Simulation summary

r2SCAN predicts that SmCoGe [Pnma] has an ωp of 1.58 eV, a √⟨v_F²⟩ of 1.62 ×10⁵ m/s, an interconnect figure of merit ρλ of 36.2 ×10⁻¹⁶ Ω m², a minimum unscreened plasma frequency of 1.34 eV, a largest principal plasma frequency of 1.84 eV and a ρλ product along the best axis of 28.6 ×10⁻¹⁶ Ω m². r2SCAN predicts that Ag₆InAl [P4/mmm] has an ωp of 7.93 eV, a √⟨v_F²⟩ of 12.4 ×10⁵ m/s, an interconnect figure of merit ρλ of 10.1 ×10⁻¹⁶ Ω m², a minimum unscreened plasma frequency of 7.84 eV, a largest principal plasma frequency of 8.12 eV and a ρλ product along the best axis of 9.97 ×10⁻¹⁶ Ω m². r2SCAN predicts that CoNiIr₂ [C2/m] has an ωp of 6.80 eV, a √⟨v_F²⟩ of 4.84 ×10⁵ m/s, an interconnect figure of merit ρλ of 5.90 ×10⁻¹⁶ Ω m², a minimum unscreened plasma frequency of 5.61 eV, a largest principal plasma frequency of 7.57 eV and a ρλ product along the best axis of 5.01 ×10⁻¹⁶ Ω m². r2SCAN gives Li₈Hg₂In [R3̄m] an ωp of 5.70 eV, a √⟨v_F²⟩ of 7.73 ×10⁵ m/s, an interconnect figure of merit ρλ of 12.3 ×10⁻¹⁶ Ω m², a minimum unscreened plasma frequency of 5.17 eV, a largest principal plasma frequency of 5.95 eV and a ρλ product along the best axis of 11.4 ×10⁻¹⁶ Ω m². r2SCAN predicts that La₂Ni₁₅Rh₂ [R3̄m] has an ωp of 2.77 eV, a √⟨v_F²⟩ of 2.02 ×10⁵ m/s, an interconnect figure of merit ρλ of 16.5 ×10⁻¹⁶ Ω m², a minimum unscreened plasma frequency of 2.63 eV, a largest principal plasma frequency of 3.03 eV and a ρλ product along the best axis of 14.0 ×10⁻¹⁶ Ω m². r2SCAN predicts that AgZnAl4 [C2/m] has an ωp of 8.96 eV, a √⟨v_F²⟩ of 12.2 ×10⁵ m/s, an interconnect figure of merit ρλ of 7.90 ×10⁻¹⁶ Ω m², a minimum unscreened plasma frequency of 8.59 eV, a largest principal plasma frequency of 9.55 eV and a ρλ product along the best axis of 7.16 ×10⁻¹⁶ Ω m². r2SCAN predicts that DyRh₂B₂C [I4/mmm] has an ωp of 4.67 eV, a √⟨v_F²⟩ of 5.47 ×10⁵ m/s, an interconnect figure of merit ρλ of 13.6 ×10⁻¹⁶ Ω m², a minimum unscreened plasma frequency of 4.36 eV, a largest principal plasma frequency of 4.81 eV and a ρλ product along the best axis of 12.9 ×10⁻¹⁶ Ω m². r2SCAN predicts that Li3Pd3Al2 [R3m] has an ωp of 6.25 eV, a √⟨v_F²⟩ of 7.87 ×10⁵ m/s, an interconnect figure of merit ρλ of 10.3 ×10⁻¹⁶ Ω m², a minimum unscreened plasma frequency of 5.56 eV, a largest principal plasma frequency of 6.57 eV and a ρλ product along the best axis of 9.58 ×10⁻¹⁶ Ω m². r2SCAN gives MgCr2Al10 [Cmcm] an ωp of 2.82 eV, a √⟨v_F²⟩ of 3.63 ×10⁵ m/s, an interconnect figure of merit ρλ of 24.9 ×10⁻¹⁶ Ω m², a minimum unscreened plasma frequency of 2.60 eV, a largest principal plasma frequency of 3.14 eV and a ρλ product along the best axis of 22.0 ×10⁻¹⁶ Ω m². r2SCAN gives Nb₁₂Sn₃Te [Pmmm] an ωp of 2.63 eV, a √⟨v_F²⟩ of 2.17 ×10⁵ m/s, an interconnect figure of merit ρλ of 18.1 ×10⁻¹⁶ Ω m², a minimum unscreened plasma frequency of 2.54 eV, a largest principal plasma frequency of 2.69 eV and a ρλ product along the best axis of 17.4 ×10⁻¹⁶ Ω m². r2SCAN predicts that Hf₂Al₄C₅ [R3̄m] has an ωp of 2.32 eV, a √⟨v_F²⟩ of 3.82 ×10⁵ m/s, an interconnect figure of merit ρλ of 41.6 ×10⁻¹⁶ Ω m², a minimum unscreened plasma frequency of 1.05 eV, a largest principal plasma frequency of 2.74 eV and a ρλ product along the best axis of 31.6 ×10⁻¹⁶ Ω m². r2SCAN gives Cu2AgAu2Al2 [C2/m] an ωp of 6.32 eV, a √⟨v_F²⟩ of 9.86 ×10⁵ m/s, an interconnect figure of merit ρλ of 12.8 ×10⁻¹⁶ Ω m², a minimum unscreened plasma frequency of 6.12 eV, a largest principal plasma frequency of 6.64 eV and a ρλ product along the best axis of 12.0 ×10⁻¹⁶ Ω m². r2SCAN gives MoCoNi₂ [Cmcm] an ωp of 2.49 eV, a √⟨v_F²⟩ of 2.01 ×10⁵ m/s, an interconnect figure of merit ρλ of 18.5 ×10⁻¹⁶ Ω m², a minimum unscreened plasma frequency of 2.00 eV, a largest principal plasma frequency of 3.22 eV and a ρλ product along the best axis of 12.8 ×10⁻¹⁶ Ω m². r2SCAN predicts that Zn [P6₃/mmc] has an ωp of 8.52 eV, a √⟨v_F²⟩ of 14.6 ×10⁵ m/s, an interconnect figure of merit ρλ of 10.3 ×10⁻¹⁶ Ω m², a minimum unscreened plasma frequency of 8.12 eV, a largest principal plasma frequency of 9.27 eV and a ρλ product along the best axis of 9.62 ×10⁻¹⁶ Ω m². r2SCAN gives Hf4C2BiAs [P-6m2] an ωp of 4.23 eV, a √⟨v_F²⟩ of 5.47 ×10⁵ m/s, an interconnect figure of merit ρλ of 15.8 ×10⁻¹⁶ Ω m², a minimum unscreened plasma frequency of 1.89 eV, a largest principal plasma frequency of 5.00 eV and a ρλ product along the best axis of 11.4 ×10⁻¹⁶ Ω m². r2SCAN predicts that CoRh₅Ir₂ [I4/mmm] has an ωp of 4.72 eV, a √⟨v_F²⟩ of 3.41 ×10⁵ m/s, an interconnect figure of merit ρλ of 8.31 ×10⁻¹⁶ Ω m², a minimum unscreened plasma frequency of 4.65 eV, a largest principal plasma frequency of 4.75 eV and a ρλ product along the best axis of 8.27 ×10⁻¹⁶ Ω m².